DFT results

crystal	case	theory	remark	result
Ge(110) covered by IrTe2	-	r²SCAN with HSE06 band edges	this method failed its lab check	electron barrier 0.71 eV; hole barrier -0.06 eV
Fm-3m Th(100) on Cmcm Ta3N5(001)	-	r²SCAN+rVV10 with HSE06 band edges	this method failed a lab check: a barrier's change between two metals on one substrate	electron barrier -0.00962 eV; hole barrier 2.24 eV
Ni(110)–single-layer MoTe2 interface	-	r²SCAN+rVV10 with HSE06 band edges	this method failed a lab check: a barrier's change between two contacts, against spectra	electron barrier 0.710 eV; hole barrier 0.666 eV
ZnO(000-1) covered by ScCo	-	r²SCAN with HSE06 band edges	this method failed its lab check	electron barrier 0.14 eV; hole barrier 2.36 eV
face-centered cubic Au(110) on a rhombohedral CaGa2As2(11-20) substrate	-	r²SCAN+rVV10 with HSE06 band edges	this method failed a lab check: a barrier's change between two metals on one substrate	electron barrier 0.772 eV; hole barrier -0.369 eV
AgMg(110) on a LaOBr(001) substrate	-	r²SCAN+rVV10 with HSE06 band edges	-	electron barrier 1.23 eV
GaN(000-1) covered by NiAs	-	r²SCAN with HSE06 band edges	this method failed its lab check	electron barrier 1.68 eV; hole barrier 1.47 eV
Rh(111) on MgO(110) (rock salt structure)	-	r²SCAN+rVV10 with HSE06 band edges	-	electron barrier 3.32 eV
rutile-type IrO2(110) on a tetragonal GeO2(100) substrate	-	r²SCAN+rVV10 with HSE06 band edges	this method failed a lab check: a barrier's change between two metals on one substrate	electron barrier 1.06 eV; hole barrier 2.69 eV
tetragonal Mn2Au(001) on a B1 MgO(100) substrate	-	r²SCAN+rVV10 with HSE06 band edges	this method failed a lab check: a barrier's change between two metals on one substrate	electron barrier 3.69 eV; hole barrier 3.00 eV
Fm-3m Au(100) on P-43m Cu3VSe4(100)	-	r²SCAN+rVV10 with HSE06 band edges	this method failed a lab check: a barrier's change between two metals on one substrate	electron barrier 0.895 eV; hole barrier 0.802 eV
Tl(0001)–single-layer MoTe2 interface	-	r²SCAN+rVV10 with HSE06 band edges	this method failed a lab check: a barrier's change between two contacts, against spectra	electron barrier 0.404 eV; hole barrier 0.972 eV
Im-3m Li(110) on Cmce KO(111)	-	r²SCAN+rVV10 with HSE06 band edges	this method failed a lab check: a barrier's change between two metals on one substrate	electron barrier 3.21 eV; hole barrier 1.03 eV
Fm-3m YSb(100) on Fddd RuAl2(111)	-	r²SCAN+rVV10 with HSE06 band edges	this method failed a lab check: a barrier's change between two metals on one substrate	electron barrier 0.87 eV; hole barrier -0.28 eV
hexagonal Mo2GaC(0001) on a cubic LaP(100) substrate	-	r²SCAN+rVV10 with HSE06 band edges	this method failed a lab check: a barrier's change between two metals on one substrate	electron barrier -0.500 eV; hole barrier 0.574 eV
TiGe2(010)/Ge(001) contact with S dopant atoms on interfacial Ge sites	areal density 1.24 × 10¹⁴ cm⁻²	r2SCAN	the Fermi level reaches a band edge; an idealized interface; this method failed its lab check	electron barrier 0.34 eV; hole barrier 0.01 eV